Q: What does HSE06 hybrid DFT give for Rb4NaPa3Se8 in R-3m?
A: The theoretical bandgap is 0.17 eV.

Q: What does r2SCAN+rVV10 give for KHg2GaS4 in I222, No. 23?
A: The theoretical bandgap is 1.76 eV.

Q: What does r2SCAN+rVV10 give for Ba3Al3P5 in R-3c?
A: The theoretical bandgap is 1.72 eV.

Q: What does r2SCAN+rVV10 give for TlSrNbS4 in P2_1/m, No. 11?
A: The theoretical bandgap is 2.37 eV.

Task: estimate the HSE06 hybrid DFT result for NaBa2AgBr6 in R3, No. 146.
Answer: theoretical bandgap 4.38 eV

Q: What does r2SCAN meta-GGA give for Fe5Ni3 in Fmmm, No. 69?
A: The theoretical bandgap is 0.00 eV.

Experimentally, unstrained AuSn (B8_1, P63/mmc) has a band gap of 0 eV (a metal, no gap).
Q: What does HSE06 hybrid DFT give for delta-AuSn in P63/mmc (+1% uniaxial strain along [11-20])?
A: The theoretical bandgap is 0.00 eV.

Task: estimate the HSE06+D3(BJ) result for TiPt2S3Se3 in P3m1 (-4.5% biaxial strain in the (0001) plane) (remark: doubtful).
Answer: theoretical bandgap 0.21 eV